r2SCAN+rVV10 run on C6H4F2 (P21/c) finished: C 2p orbital occupancy per atom = 2.7, barycentre of the filled part of the C 2p band referenced to the valence band edge Ev = -4.44 eV, H 1s orbital occupancy per atom = 0.7, barycentre of the filled part of the H 1s band referenced to the valence band edge Ev = -5.33 eV, F 2p orbital occupancy per atom = 5.3, barycentre of the filled part of the F 2p band referenced to the valence band edge Ev = -5.64 eV
r2SCAN run on Mo3Se3Te (R-3), random solid solution finished: average nearest-neighbor distance d(Mo–Se) = 2.60 Å, average nearest-neighbor distance d(Mo–Te) = 2.77 Å
r2SCAN run on RbBaPO4 (Pnma), neutral vacant Ba site finished: change in net magnetic moment per vacancy = 1.99 Bohr magnetons
PBEsol run on SrMg2P2 (I4/mmm) finished: formation energy = -0.85 eV/atom
r2SCAN+rVV10 run on orthorhombic BaTiO3(100) with a CrB-type NiB(010) overlayer finished: shortest film–substrate distance = 1.94 Å, interface dipole = 0.79 eV
r2SCAN run on SrPd3Si2 (P6/mmm) finished: shortest Pd–Si bond length = 2.49 Å, shortest Sr–Si bond length = 3.32 Å
r2SCAN+rVV10 run on amorphous Zr67Si33 oxynitride with 22% N (remark: a learned potential made the glass) finished: vibrational specific heat (harmonic, T = 500 K) = 0.607 kJ/(kg K), vibrational specific heat (harmonic, T = 600 K) = 0.634 kJ/(kg K)
r2SCAN run on V2Co3Ga3 (Immm) finished: Ga 4p orbital occupancy per atom = 2.5, band center ε_4p − EF of occupied Ga states = -4.22 eV
r2SCAN run on LiAg5Cl6 (C2/m) finished: E_above_hull = 11 meV per atom, E_coh per atom = 2.85 eV/atom, ρ_calc = 5.07 g/cm^3
r2SCAN run on Mg4ZrAu5 (P4/mmm) finished: formation energy = -0.61 eV/atom
r2SCAN run on Hf2TiNi4As4 (Pm) finished: main component Vzz of the EFG tensor at Ti = -3.44 ×10²¹ V/m², electric field gradient asymmetry η at the titanium nucleus = 0.93, absolute value of eQV_zz/h at the titanium nucleus = 20.6 MHz, highest ν_NQR(Ti) = 3.99 MHz
optB88-vdW run on Cs2ThCl5I (I4mm) (remark: doubtful: it includes the strain energy of another functional's geometry) finished: formation energy = -2.33 eV/atom
HSE06 run on Sn in place of Ge or Si at the interface of PtSi(110) on Si0.5Ge0.5(111), 1.25×10¹⁴ per cm² (remark: the Fermi level reaches a band edge; an idealized interface; the same calculation in r2SCAN failed its lab check) finished: electron injection barrier at the contact = 0.98 eV, φB,p = -0.06 eV
r2SCAN run on Ti3Ge (Cmcm) (remark: the magnetic order is undecided) finished: magnetic moment = 0.00 Bohr magnetons per atom
r2SCAN+rVV10 run on Na2Sn3I8 (C2/m) finished: main component Vzz of the EFG tensor at Na = 0.21 ×10²¹ V/m², electric field gradient asymmetry η at the sodium nucleus = 0.07, absolute value of eQV_zz/h at the sodium nucleus = 0.537 MHz, highest ν_NQR(Na) = 0.269 MHz
r2SCAN run on LiIr2Sn3 (P63/mmc) finished: ρ_calc = 11.45 g/cm^3, energy relative to competing phases = 48 meV per atom, E_coh per atom = 4.57 eV/atom, density of states at the Fermi energy = 0.24 per eV per atom